Computed values

At the r2SCAN meta-GGA level, Al5O6(BO3) [Cmc21] shows a high-frequency dielectric constant ε_∞ (r2SCAN) of 2.58. According to r2SCAN+rVV10, rhombohedral LaAlO3(01-12) on an orthorhombic K2S3(010) substrate has a shortest nearest-neighbour distance across the interface of 2.59 Å. According to HSE06 hybrid DFT, RbCl2F [P4/mmm, no. 123] (uniaxial strain ∥ [100]: +1%) (remark: without LO-TO splitting) has a highest optical phonon frequency at Γ of 496 cm-1. According to r2SCAN meta-GGA, La2CoCu3 [Pmm2, no. 25] has a plasma frequency of 2.91 eV, a root-mean-square Fermi velocity of 3.20 ×10⁵ m/s, a product of electrical resistivity ρ and carrier mean free path λ of 20.5 ×10⁻¹⁶ Ω m², a lowest Drude plasma frequency of 2.40 eV, a largest principal plasma frequency of 3.48 eV and a ρλ along the most favorable axis of 15.7 ×10⁻¹⁶ Ω m². At the r2SCAN+U level, Lu3GaO6 [Ia-3, no. 206] shows a calculated direct band gap of 2.25 eV. At the vdW-DF level, MoTi3CN [Amm2, no. 38] shows a DOS within ~0.2 eV of E_F of 0.603 states/eV per atom. At the r2SCAN meta-GGA level, Ba2Fe2O5 [P4/mmm] (remark: not the ground state) shows a V/N of 14.3 Å³ per atom. According to r2SCAN meta-GGA, Ca2ZnPN [P21/m, no. 11] (T/K = 600) has a third-order anharmonic force in classically sampled thermal configurations as a percent of the harmonic force of 26, a percentage contribution of four-phonon processes to the scattering of heat-carrying phonons of 9 and a percent of lattice heat conduction due to interband phonon tunneling of 10. According to r2SCAN+SOC, CuInAl4S8 [R3m, no. 160] has a valence-band spin splitting Δ_v of 11 meV and a conduction-band spin splitting of 0.00 meV. According to r2SCAN with HSE06 band edges, C-site F in B4C [Cm, no. 8] (Wyckoff 2a (0.82, 0, 0.7), at the chemical potential limit that most favors the defect) (remark: further charges may be stable) has an E_form (E_F at midgap) of 4.75 eV. At the r2SCAN+U level, Ba2LaFe2O7 [I4/mmm, no. 139] shows a log-log slope of magnetic moment versus volume of 0.06 and a bulk modulus −V(∂P/∂V) of 131 GPa. At the r2SCAN meta-GGA level, Sc2ZnSn [P4/mmm, no. 123] shows a ⟨V_Bader⟩(Sc) of 13.2 Å³, a ⟨V_Bader⟩(Zn) of 23.2 Å³ and a ⟨V_Bader⟩(Sn) of 32.0 Å³.